DFT results

When Zr2VMo3 in R-3m is calculated with DFT-r2SCAN, the ρλ product along the least favorable axis is 17.2 ×10⁻¹⁶ Ω m².